Calculated properties

Crystal; Space group; Case; Functional; r2SCAN molecular adsorption energy of N2 [eV]
Ba2Zn; I4/mmm; (001)-oriented surface; DFT-r2SCAN; -0.67
Sc6SiSe5; C2/m; (131)-oriented surface; DFT-r2SCAN; -0.45